[HSE06 (on a learned potential's structures, which DFT didn't relax again where its forces were small, with any size correction from that potential's own relaxations, and in HSE06's lattice)] BaW2O6 (C2/m): lowest barrier to long-range interstitial Cu migration with the HSE06 hybrid functional = 0.495 eV